First-principles data

| formula | space group | method | result |
|---|---|---|---|
| SbVTe4 | P-6m2 | PBE+D3(BJ) | unit cell volume (6 atoms) 160.3 Å³; volume per atom 26.72 Å³ |
| hexagonal Cd3B2Pb3C2 | P-6m2 | AM05 | unit cell volume (10 atoms) 190.2 Å³ |
| cubic MgCu2Ga | Fm-3m | DFT-PBE | unit cell volume (Z = 4) 229.0 Å³ |
| tetragonal PtCo3Al4 | P4/mmm | PET-OMat-S (machine-learned potential) | unit cell volume 99.09 Å³; number of atoms in the cell 8 |
| Mg4Te3S | Cm | DFT-PBEsol | cell volume 484.2 Å³; number of formula units Z 2 |
| trigonal AuInTe2 | P3m1 | DFT-PBE | cell volume (4 atoms) 141.3 Å³ |
| Hf8In4N5 | R-3m | DFT (r2SCAN) | cell volume V (hexagonal axes, 51 atoms) 817.0 Å³ |
| NaAcPb2S4 | F222 | hybrid DFT (HSE06) | unit cell volume 853.3 Å³; number of formula units Z 4; volume per atom 26.67 Å³ |
| tetragonal K4TeSe | P4/mmm | vdW-DF3-opt2 | volume of the unit cell 242.1 Å³; number of atoms in the cell 6; volume per atom 40.35 Å³ |
| tetragonal Ag4HfS4 | I-42m | PET-OMAD-S (machine-learned potential) | cell volume V (18 atoms) 397.1 Å³ |
| 2H-elemental silicon | - | DFT (r2SCAN) | volume of the conventional unit cell (4 atoms) 80.68 Å³; volume per atom 20.17 Å³ |
| rhombohedral Hf3N | R-3c | PET-MAD-S 1.6 (machine-learned potential) | cell volume V (hexagonal axes) 411.4 Å³; number of atoms in the cell 24 |
| trigonal Fe(CN)2 | P-31m | DFT (LDA) | cell volume (Z = 3) 174.3 Å³ |
| MgCd5S2Se4 | Cm | hybrid DFT (HSE06) | cell volume (24 atoms) 655.2 Å³; volume per atom 27.30 Å³ |
| orthorhombic WMoSi | Pmmn | PET-MAD-S 1.6 (machine-learned potential) | unit cell volume (6 atoms) 88.62 Å³; volume per atom 14.77 Å³ |
| Nb3Rh2In2 | I4/mmm | r²SCAN+rVV10 | volume of the unit cell 247.8 Å³; number of atoms in the cell 14 |